Computed values

## HgAlTlSnBr4 [Cm]
PET-MAD-S 1.6 (machine-learned potential) results
remark: doubtful: it relaxed to a cell whose proportions differ from the given one's by over 8%
unit-cell volume (16 atoms): 518.2 Å³
volume per atom: 32.39 Å³

## Co4PtSi10 [C2/m]
DFT (r2SCAN) results
unit cell volume (Z = 2): 393.0 Å³

## SiAsSe3 [R-3]
r2SCAN+rVV10 results
volume of the unit cell (hexagonal axes): 774.3 Å³
number of formula units Z: 6
volume per atom: 25.81 Å³

## wolframite indium niobate
DFT (r2SCAN) results
unit-cell volume (12 atoms): 145.5 Å³

## c-boron nitride
PET-MAD-S 1.6 (machine-learned potential) results
unit cell volume (Z = 4): 46.85 Å³

## Bi2CoMnO6 [R3]
DFT (r2SCAN) results
unit cell volume (hexagonal axes, Z = 3): 357.9 Å³

## AlGa4NP4 [P1]
PET-OMAD-S (machine-learned potential) results
unit-cell volume: 179.2 Å³
number of atoms in the cell: 10
volume per atom: 17.92 Å³

## TiFe4Zn [F-43m]
DFT (r2SCAN) results
volume of the conventional unit cell (24 atoms): 309.6 Å³
volume per atom: 12.90 Å³

## Cu3BrI2 [Imm2]
PET-OMat-S (machine-learned potential) results
volume of the conventional unit cell: 315.5 Å³
number of formula units Z: 2

## cubic lead zirconium oxide
DFT-PBEsol results
cell volume V (5 atoms): 71.11 Å³
volume per atom: 14.22 Å³

## SnGe2 [P-3m1]
DFT-PBE results
unit cell volume (Z = 2): 168.3 Å³

## In2PAs [Cm]
DFT-PBEsol results
conventional cell volume (24 atoms): 642.9 Å³